Mg3Pt3SnGe2 [I-4m2] was studied in r2SCAN meta-GGA, where its volume of the conventional unit cell (Z = 2) equals 344.7 Å³ and its volume per atom equals 19.15 Å³. tetragonal manganese ruthenium phosphide Mn2RuP2 [P42/nmc, #137] was studied in r2SCAN meta-GGA, where its volume of the conventional unit cell equals 133.4 Å³ and its number of formula units Z equals 2. monoclinic Ga3As2Sb [Cm, #8] was studied in r2SCAN meta-GGA, where its volume of the conventional unit cell (24 atoms) equals 593.7 Å³ and its volume per atom equals 24.74 Å³. tetragonal nickel phosphide Ni3P [I-4, #82] was studied in PBE+D3, where its volume of the conventional unit cell equals 339.2 Å³ and its number of formula units Z equals 8.